Calculated properties

When Na₃Mn₅Ge₆O₂₀ [P1̄] is calculated with r2SCAN+U, the density is 4.49 g/cm³ and the energy above competing phases is -11 meV/atom. When TiPdCuGa [F-43m] is calculated with r2SCAN meta-GGA, the density is 8.431 g/cm³, the mean distance to the nearest neighbour is 2.640 Å, the lattice constant a is 6.096 Å and the mean distance from the Cu site to its 8 nearest neighbours is 2.640 Å. We ran r2SCAN meta-GGA on Sc₄Al₃C₆ [P6₃/mmc] and found that its density is 3.49 g/cm³, its energy above competing phases is 200 meV/atom, its cohesive energy is 5.96 eV/atom and its states at Fermi level is 0.48 per eV per atom. When amorphous Ge₃₁Sb₃₀Te₁₄Se₂₅ is calculated with r2SCAN+rVV10 (remark: a learned potential made the glass), the density is 5.405 g/cm³, the Young's modulus is 29.409 GPa, the mean coordination is 3.000, the mean bond length is 2.656 Å and the formation energy is -0.007 eV/atom. We ran r2SCAN+rVV10 on amorphous 82.4SnO₂·17.6Al₂O₃ (remark: a learned potential made the glass) and found that its density is 5.814 g/cm³, its Young's modulus is 149.116 GPa, its mean coordination of the cations is 5.599, its mean bond length is 2.010 Å and its formation energy is -2.119 eV/atom. We ran r2SCAN+rVV10 on amorphous Hf82Al18 oxynitride with 14% N (remark: a learned potential made the glass) and found that its density is 8.72 g/cm³. We ran r2SCAN meta-GGA on Al₃B₂As₅ [Imm2] and found that its density is 4.181 g/cm³, its mean distance to the nearest neighbour is 2.213 Å, its lattice constant a is 3.726 Å, its lattice constant c is 5.437 Å and its mean distance from the Al site to its 4 nearest neighbours is 2.431 Å. When amorphous 80.2ZrO₂·19.8Al₂O₃ is calculated with r2SCAN+rVV10 (remark: a learned potential made the glass), the density is 4.86 g/cm³. When Y2Fe3CoSi4 [P4/nmm] is calculated with r2SCAN meta-GGA, the density is 5.62 g/cm³, the energy above competing phases is 3 meV/atom, the cohesive energy is 5.18 eV/atom and the states at Fermi level is 0.38 per eV per atom. When CrMg₂AuN [P4/mmm] is calculated with DFT (PBEsol) (remark: not the ground state), the density is 7.395 g/cm³, the mean distance to the nearest neighbour is 2.186 Å, the lattice constant a is 4.321 Å, the lattice constant c is 3.747 Å and the mean distance from the Mg site to its 2 nearest neighbours is 2.161 Å. Experiment gives ScVO4 (I41/amd) a density of 3600 kg/m³. We ran r2SCAN meta-GGA on zircon-type scandium orthovanadate and found that its density is 3.78 g/cm³, its energy above competing phases is -55 meV/atom and its cohesive energy is 6.48 eV/atom. In experiments on Cd2P2Se6 (R-3), the density is 5.03 g/cm³ (rhombohedral, experimental density). When cadmium phosphorus triselenide (Cd₂P₂Se₆) [R3̄] is calculated with rev-vdW-DF2, the density is 5.11 g/cm³ and the energy above competing phases is -47 meV/atom. Measurements on LuBO3 (phase not stated) find a density of 6.9 g/cm³. We ran r2SCAN meta-GGA on vaterite lutetium orthoborate [C2/c] and found that its density is 7.39 g/cm³, its energy above competing phases is -45 meV/atom and its cohesive energy is 7.09 eV/atom. We ran r2SCAN+rVV10 on amorphous 61.9Nb₂O₅·17.1La₂O₃·11.4Bi₂O₃·9.5SiO₂ (remark: a learned potential made the glass) and found that its density is 5.30 g/cm³. We ran optB86b-vdW on beryllium perrhenate (BeRe₂O₈) [P3̄m1] and found that its density is 5.50 g/cm³ and its energy above competing phases is 34 meV/atom. When Ga₈Sb₇As [F4̄3m] is calculated with r2SCAN+rVV10, the density is 5.57 g/cm³, the energy above competing phases is 14 meV/atom, the cohesive energy is 3.15 eV/atom and the states at Fermi level is 0.00 per eV per atom. We ran r2SCAN+rVV10 on amorphous As₃₃Se₅₃S₁₄ (remark: a learned potential made the glass) and found that its density is 4.15 g/cm³. We ran r2SCAN meta-GGA on IrP₂O₅ [P1̄] and found that its density is 5.27 g/cm³, its energy above competing phases is 131 meV/atom and its cohesive energy is 5.24 eV/atom. When amorphous 71.3ZnO·9.8Ga₂O₃·13.8SiO₂·5.2In₂O₃ is calculated with r2SCAN+rVV10 (remark: a learned potential made the glass), the density is 5.25 g/cm³. When Sc₂Sb [P4/nmm] is calculated with r2SCAN meta-GGA, the density is 5.04 g/cm³, the energy above competing phases is -31 meV/atom, the cohesive energy is 4.43 eV/atom and the states at Fermi level is 0.62 per eV per atom. We ran r2SCAN+rVV10 on AgInTeSe [I2₁2₁2₁] and found that its density is 5.86 g/cm³, its energy above competing phases is 11 meV/atom and its cohesive energy is 3.16 eV/atom. We ran r2SCAN+rVV10 on Ca3Tl5 [Cmcm] and found that its density is 8.50 g/cm³, its energy above competing phases is -2 meV/atom, its cohesive energy is 2.72 eV/atom and its states at Fermi level is 0.39 per eV per atom. We ran r2SCAN meta-GGA on LaYP₂ [P4/mmm] and found that its density is 4.717 g/cm³, its mean distance to the nearest neighbour is 2.940 Å, its mean distance from La to its 6 nearest neighbours is 2.944 Å and its mean distance from Y to its 6 nearest neighbours is 2.944 Å. We ran r2SCAN meta-GGA on Co₂UN₂ [P3̄m1] and found that its density is 11.09 g/cm³, its energy above competing phases is 463 meV/atom, its cohesive energy is 5.37 eV/atom and its states at Fermi level is 0.52 per eV per atom.